Computed values

At the HSE06 hybrid DFT level, CsHg(CO3)F (space group P-6) shows a theoretical band gap of 3.54 eV.

According to HSE06 hybrid DFT, Ca5Mn3Tc8O24 (space group R3) has a theoretical band gap of 2.56 eV.

According to HSE06 hybrid DFT, ScTlSe2 (space group R-3m) has a theoretical band gap of 1.10 eV.

According to GGA-PBE, ordered Hf1.5Zr0.5Ni (space group Fmm2) has a theoretical band gap of 0.00 eV.

At the HSE06 hybrid DFT level, ScGa6AlO12 (space group R3) shows a theoretical band gap of 5.12 eV.

At the r2SCAN meta-GGA level, TaReO6 (space group P1) shows a theoretical band gap of 1.67 eV.

At the HSEsol level, Sr2TiSnO6(1 0 0) (space group I4/m) (slab thickness = 5.6 Å) shows a theoretical band gap of 4.54 eV.

At the PBE0@PBE level, ordered Ge0.5Si0.5C (space group R3m) ((0001) biaxial strain, ε = +1%) shows a theoretical band gap of 1.78 eV.